crystal & symmetry & theory & result \\
\hline
Al5BN6 & P31m & PET-OMAD-S (machine-learned potential) & volume of the conventional unit cell (12 atoms) 115.3 Å³ \\
Na$_6$PbO$_5$ & #107 & PBE & volume of the conventional unit cell 343.3 Å³; number of atoms in the cell 24 \\
AuAlSe$_2$ & #121 & r2SCAN+rVV10 & volume of the conventional unit cell (Z = 4) 405.9 Å³ \\
RuB$_3$ & #164 & r²SCAN & volume of the conventional unit cell 66.16 Å³; number of atoms in the cell 8 \\
La$_4$Zn$_5$P & #63 & r²SCAN & volume of the conventional unit cell 1024 Å³; number of atoms in the cell 40 \\
PdAu$_{12}$In$_6$ & #148 & PBEsol & volume of the conventional unit cell (hexagonal axes) 1067 Å³; number of formula units Z 3; volume per atom 18.71 Å³ \\
Ni3Sn & P63/mmc & PET-OMat-S (machine-learned potential) & volume of the conventional unit cell (Z = 2) 103.2 Å³; volume per atom 12.90 Å³ \\
rutile CrO$_2$ & #136 & PBEsol & volume of the conventional unit cell (Z = 2) 55.74 Å³; volume per atom 9.290 Å³ \\
Sr$_3$ScInSb$_4$ & #5 & r²SCAN & volume of the conventional unit cell 1269 Å³; number of formula units Z 4 \\
PrCoSn$_2$ & #11 & r²SCAN & volume of the conventional unit cell (8 atoms) 186.7 Å³ \\
K2C6O4Br2·2H2O & P21/c & r2SCAN+rVV10 & volume of the conventional unit cell (Z = 2) 515.6 Å³ \\
YZnP & #187 & r²SCAN & volume of the conventional unit cell 55.20 Å³; number of formula units Z 1 \\
K$_2$HgSiS$_3$Se & #8 & HSE06 & volume of the conventional unit cell (16 atoms) 429.2 Å³ \\
LiNiN & P-6m2 & PBEsol & volume of the conventional unit cell (3 atoms) 37.11 Å³ \\
BaAcScHfO$_6$ & #146 & HSE06 & volume of the conventional unit cell (hexagonal axes) 424.8 Å³; number of formula units Z 3 \\
cubic perovskite CaMoO$_3$ & #221 & PET-MAD-S 1.6 (machine-learned potential) & volume of the conventional unit cell 60.57 Å³; number of atoms in the cell 5 \\